Computed values

Task: estimate the r²SCAN result for LaInS3 in Pnma.
Answer: electron DOS mass m_de 1.0 m_e, N_c at 300 K 2.7e+19 cm⁻³, gap to the next-higher conduction band 0.00 eV, hole mass 1.3 m_e, effective hole mass for density of states calculations 3.5 m_e and effective DOS N_v (T = 300 K) 1.6e+20 cm⁻³

Task: estimate the r²SCAN result for SrNiScSe3 in Cmcm.
Answer: Sr 4d partial density of states at the Fermi level per eV per Sr atom 0.030, Ni 3d partial density of states at the Fermi level per eV per Ni atom 0.98, Sc 3d partial density of states at the Fermi level per eV per Sc atom 0.17 and Se 4p partial density of states at the Fermi level per eV per Se atom 0.086

Task: estimate the r²SCAN result for YbIrSn in P-62m.
Answer: C_abs/V of a small sphere in water (400–700 nm) 17 μm²/μm³ and C_abs/V of a small sphere in water (700–1350 nm) 5.6 μm²/μm³

Q: What does GGA-PBEsol give for Ti4GeB2P in P-6m2?
A: The density of electronic states g(E) within roughly 0.4 eV on either side of the Fermi level is 0.469 states/eV per atom.